Simulation summary

hexagonal BaBe4SnO7 (P63mc), neutral oxygen-site vacancy by r2SCAN+rVV10 → change in net spin moment caused by a single vacancy 0.00 μ_B
orthorhombic SrHf4N6 (Cmcm), neutral nitrogen-site vacancy by r²SCAN → change in net spin moment caused by a single vacancy 0.00 μ_B
Ti2V2C3 (R-3m), neutral C vacancy by r²SCAN → change in net spin moment caused by a single vacancy 0.00 μ_B
rhombohedral MgSb2Te4 (R-3m), neutral antimony-site vacancy by r2SCAN+rVV10 → change in net spin moment caused by a single vacancy 0.00 μ_B
FeCo4Ni8 (I4/m), neutral Ni vacancy by r²SCAN → change in net spin moment caused by a single vacancy -0.61 μ_B